La$_2$OBr$_3$ (C2/m, #12); r2SCAN+rVV10; La 5d orbital occupancy per atom 1.5; occupied La 5d band center relative to the valence band maximum -4.11 eV; La 4f orbital occupancy per atom 0.2; occupied La 4f band center relative to the valence band maximum -3.50 eV; O 2p orbital occupancy per atom 4.7; occupied O 2p band center relative to the valence band maximum -4.93 eV
Ho$_2$SbO$_2$ (I4/mmm, #139); r2SCAN; O 2p orbital occupancy per atom 4.8; occupied O 2p band centre relative to E$_F$ -4.62 eV